{"formula": "HfZr2N3", "sg": "P21/m, no. 11", "xc": "DFT-r2SCAN", "unit cell volume (Z = 2) [Å³]": 142.9}
{"formula": "CsRbHgGeSe4", "sg": "I222, no. 23", "xc": "HSE12", "cell volume (Z = 2) [Å³]": 513.6}
{"formula": "Sn2AsBr", "sg": "Pmn21, no. 31", "xc": "rev-vdW-DF2", "volume of the unit cell (8 atoms) [Å³]": 234.4}
{"formula": "A15 Ti3Ir", "xc": "BEEF-vdW", "unit-cell volume (Z = 2) [Å³]": 126.4}